compound, space group, system, theory, remark, result, measured
Al2SiO5, R32, -, r2SCAN meta-GGA, -, ρ_calc 3.25 g/cc; E_compound − E_competing phases 28 meV atom⁻¹; cohesive energy 6.44 eV per atom, "Al2SiO5 (andalusite, Pnnm): density 3145 kg/m³ (single crystal)"
amorphous Co88Y7P5, -, -, r2SCAN meta-GGA, a learned potential made the glass, volumetric mass density 8.165 g/cc; formation energy per atom -0.007 eV per atom, -
F4̄3m GaN (110) with a P4/nmm SrHBr (001) overlayer, -, -, r²SCAN+rVV10 with HSE06 band edges, -, VBM of SrHBr relative to GaN -0.817 eV; CBM of SrHBr relative to GaN 0.956 eV, -
C₆H₁₀O₂S, Pnma, -, r²SCAN+rVV10, -, principal EFG component Vzz at the O site 11.8 ×10²¹ V/m²; η of the EFG at O 0.09; magnitude of the O quadrupole coupling constant 7.29 MHz; frequency of the uppermost O NQR line 2.18 MHz; principal EFG component Vzz at the S site 1.33 ×10²¹ V/m²; η of the EFG at S 0.92, -
VPdPt₂, P4/mmm, -, r2SCAN meta-GGA, -, L* value 86; redness (a*) -4; CIE b* -1; metric chroma C*ab 5, -
Ag3In7Sn2, P3m1, "neutral H interstitial, 36-atom cell", N12, -, N(E) within ~0.4 eV of EF 0.388 states/eV per atom, -
"amorphous In–Sb–Se (6 at.% In, 13 at.% Sb and 81 at.% Se)", -, -, r²SCAN+rVV10, a learned potential made the glass, ε(0) 16.9, -
Ba₃In₂Bi₄, -, "(010)-oriented film, around 7 Å in thickness, indices relative to the ordered structure's axes, outermost In exchanged for Ga", HSE06 hybrid DFT, -, IP 3.5 eV, -
SrAu3Ga, I4mm, -, DFT (PBEsol), -, V/N 22 Å3/atom, -
Li4GeO4, Cmcm, at 600 K, r2SCAN meta-GGA, -, median MFP of heat-carrying phonons 13 nm; median speed of heat-carrying phonons 3.9 km s⁻¹; median lifetime of heat-carrying phonons 3.1 ps, -
MgHgAs₈, C222₁, -, r2SCAN meta-GGA, -, magnetic moment per atom 0.0 Bohr magnetons per atom, -
HfCoGa₂, I4mm, -, r²SCAN+DMFT at 600 K with a fixed double counting, -, magnetic-ion contribution to the states at the poorer edge of the DMFT gap (0 if there is no gap or a wide band sets it) 0.00 %, -
Y₅P₄Sb, R3̄m, -1.5% biaxial strain parallel to (101̄0), v2-sregTM, -, N(E) within ~0.2 eV of EF 0.151 states/eV per atom, -
C14H28N2O4, P-1, -, r²SCAN+rVV10, -, energy offset between the first and second valence bands 0.00 eV, -
Ag₂PbPuCl₈, P1̄, -, r²SCAN+rVV10, -, "hole effective mass at 2° from [110] 0.57 m0; m*h,∥c 11 m0; hole effective mass at 4° from [11̄0] 16 m0", -
Tb₂Al₃Si₂(001) slab, C2/m, "top layer Si, then Tb", r2SCAN meta-GGA, -, surface energy per unit area 1.3 J m-2, -
Ta₂MnFeIr₂Al₂, P4̄m2, -, r2SCAN meta-GGA, -, magnetic moment per atom 0.1 Bohr magnetons per atom, -
FrTl₅Cl₆, C2/m, -, r²SCAN+rVV10, -, shortest Tl–Cl bond length 3.06 Å; shortest Fr–Cl bond length 3.38 Å, -
TaAl14, P42/mnm, -, r2SCAN meta-GGA, -, spectral width of the indefinite-permittivity range 0.00 eV; absorptive part ε2 of the interband dielectric function averaged from 800 to 2500 nm 108, -
CoHC₅O₄, C2/m, -, r2SCAN meta-GGA, -, energy above the hull (EAH) 165 meV atom⁻¹; cohesive energy 5.84 eV per atom; ρ_calc 2.80 g/cc, -
CrAu₅As, P4/mmm, -, OFR2, not the ground state, calculated electronic band gap 0.0 eV, -
U2PtC2, I4/mmm, -, r2SCAN meta-GGA, -, resistivity–mean free path product along the worst axis 50.9 ×10⁻¹⁶ Ω m²; transport spin polarization -39 %, -
Ti₁₀NiSb₅, I422, -, r2SCAN meta-GGA, -, average volume of titanium atoms by Bader partitioning 12.6 Å³; average volume of nickel atoms by Bader partitioning 18.7 Å³; average volume of antimony atoms by Bader partitioning 27.8 Å³, -
cubic Laves phase NbCo₂, -, -, r2SCAN meta-GGA, -, saturation magnetization 1.00 T; DOS spin polarization at EF 4 %, -
Sr₇Nb₆O₂₁, R3̄, -, r2SCAN meta-GGA, -, L* value 35; redness (a*) -3; CIE b* -9; metric chroma C*ab 10, -
BiMn₂Cl₈, P1̄, -, r²SCAN+U+rVV10, -, average volume of bismuth atoms by Bader partitioning 20.0 Å³; average volume of manganese atoms by Bader partitioning 10.8 Å³; average volume of chlorine atoms by Bader partitioning 29.8 Å³, -
Ac₂MnSbS₆, P2₁/c, -, r2SCAN meta-GGA, -, saturation magnetization 0.20 T; DOS spin polarization at EF 21 %, -
Ia3̄ Ho₂O₃ (100)/P2₁/m Zn₃Mo₂O₉ (001), -, -, r²SCAN+rVV10, -, interface separation energy 1.37 J m-2; minimum interfacial distance 1.94 Å; interface dipole 0.31 eV, -
NaHfS₂, R3̄m, -, r2SCAN meta-GGA, -, calculated electronic band gap 0.0 eV, -
MgAg₂TeSe₄, Imma, "Cu_Mg defect, 1 in every 4 substituted", r2SCAN meta-GGA, -, N(E) within ~0.4 eV of EF 0.283 states/eV per atom, -
Fe₂MnGa, F4̄3m, -, r2SCAN meta-GGA, -, plasma energy ħω_p 5.64 eV; r.m.s. Fermi speed 6.47 ×10⁵ m/s; electrical resistivity times electron MFP 11.4 ×10⁻¹⁶ Ω m²; transport spin polarization 87 %, -
Sr₆SnGe₂, Immm, -, r2SCAN meta-GGA, -, Ge 4p orbital occupancy per atom 4.0; Ge 4p-band center vs. EF (occupied states) -1.51 eV, -